Computed values

r²SCAN+rVV10 run on tungsten(110)/Sn-terminated orthorhombic perovskite-type calcium stannate (010) (remark: the interface didn't stay intact; this method failed its lab check) finished: reversible work per unit area to separate the interface into two free surfaces = 3.23 J/m^2, work of adhesion (capped at twice the metal surface energy) = 3.23 J/m^2, contact angle = 100 degrees
r²SCAN+U+rVV10 run on KLiFeCl₄ in P2₁ finished: K 3p orbital occupancy per atom = 6.0, centre of gravity of the occupied K 3p states with respect to the top of the valence band = -12.37 eV, Fe 3d orbital occupancy per atom = 6.2, centre of gravity of the occupied Fe 3d states with respect to the top of the valence band = -3.46 eV, Cl 3p orbital occupancy per atom = 5.7, centre of gravity of the occupied Cl 3p states with respect to the top of the valence band = -2.32 eV
r²SCAN+U run on Na₂FeO₃ in C2/m finished: theoretical density = 3.85 g/cc
r²SCAN run on ScV4Ru5 in P4/mmm finished: EFG Vzz (Sc) = -0.20 ×10²¹ V/m², EFG asymmetry parameter η at the Sc site = 0.00, modulus of the scandium nuclear quadrupole coupling e²Qq/h = 1.08 MHz, highest ν_NQR(Sc) = 0.232 MHz
r²SCAN run on Y5Rh2Te in I4/mcm (remark: metallic, and in good metals electrons carry most of the heat) finished: bulk/shear modulus ratio = 3.30, longitudinal acoustic velocity = 3.75 km s⁻¹, transverse speed of sound = 1.74 km s⁻¹, mean acoustic wave velocity = 1.96 km s⁻¹, θD = 199 K, κL,min = 0.47 W/m-K
r²SCAN run on La6TiGe2S14 in P3 finished: total magnetic moment per atom = 0.0 μB/atom
PBEsol+DMFT run on La₂Ni₄InSi₃ in P4̄m2, uniaxial [100] strain of -3% finished: long-time d-shell moment in the paramagnet (maximum over sites) = 0.091 μ_B, largest equal-time local magnetic moment of any d shell = 1.010 μ_B, m*/m_band = 1.187
r²SCAN run on MgPtIn₄ in I4/mcm finished: shear modulus = 28.7 GPa, Young's modulus of elasticity = 76.0 GPa, ν = 0.32, theoretical density = 8.50 g/cc, bulk modulus B = 71.8 GPa, universal elastic anisotropy (AU) = 0.39
r²SCAN with HSE06 band edges run on SrCaF4 in R-3m, O on F's site, site 6c at 0 0 0.38 finished: (2+/+) thermodynamic transition level above the valence band edge = 0.74 eV, (2+/+) thermodynamic transition level below the conduction band edge = 8.30 eV, (+/0) thermodynamic transition level above the valence band edge = 2.03 eV, (+/0) thermodynamic transition level below the conduction band edge = 7.01 eV, (0/-) thermodynamic transition level above the valence band edge = 4.05 eV, (0/-) thermodynamic transition level below the conduction band edge = 4.99 eV
LDA run on PtRh₂ in Cmcm (remark: doubtful: it includes the strain energy of another functional's geometry) finished: ΔEf = 0.1 eV atom⁻¹
r²SCAN run on CsSr₂IO₆ in R3 finished: distance to the convex hull = 69 meV per atom, energy of cohesion = 4.08 eV atom⁻¹, theoretical density = 4.89 g/cc, formation energy with SOC = -1.811 eV atom⁻¹
r²SCAN run on Mg₆Zn₇ in R3̄m finished: L* value = 93, CIELAB a* (+ red, − green) = 0.00, b* coordinate in CIELAB colour space = 0.00, CIELAB chroma C* = 0.00
r²SCAN+rVV10 run on Na2ScSbSe4 in P2/m finished: electron effective mass mn* (density of states) = 1.7 m_0, effective density of states for electrons at T = 300 K = 5.8e+19 per cm³, energy of the next conduction band above the lowest one = 0.06 eV, effective mass (holes) = 0.63 m_0, density of states effective mass of holes = 1.4 m_0, VB effective density of states at 300 K = 4.2e+19 per cm³
r²SCAN+U run on CoAl3O6 in R3 finished: mean net atomic charge of Co from Bader analysis = 1.52 e, mean net atomic charge of Al from Bader analysis = 2.59 e, mean net atomic charge of O from Bader analysis = -1.55 e
r²SCAN run on HfZr₂Ir₃ in Immm finished: bulk modulus K = 205 GPa
r²SCAN with spin–orbit coupling run on PtGeS in Pca2₁ (remark: The undoped crystal's own electrons and holes change the coefficient by 10 μV/K or more up to 10¹⁸ per cm³ at 900 K, and the second set's often at heavier doping and lower temperature too. Those values hang on the gap, and on giving electrons and holes the same relaxation time. r2SCAN usually makes a gap too narrow. HSE06 gives these bands a gap of 1.39 eV) finished: intrinsic a-axis conductivity per unit relaxation time (σa/τ) at T = 600 K = 0.00035 ×10¹⁸ per Ω m s, intrinsic a-axis conductivity per unit relaxation time (σa/τ) at T = 900 K = 0.021 ×10¹⁸ per Ω m s, relaxation-time-normalized electrical conductivity of the undoped crystal parallel to the b axis at 600 K = 0.00033 ×10¹⁸ per Ω m s, relaxation-time-normalized electrical conductivity of the undoped crystal parallel to the b axis at 900 K = 0.020 ×10¹⁸ per Ω m s, undoped electrical conductivity over relaxation time along the c axis at 600 K = 0.00039 ×10¹⁸ per Ω m s, undoped electrical conductivity over relaxation time along the c axis at 900 K = 0.024 ×10¹⁸ per Ω m s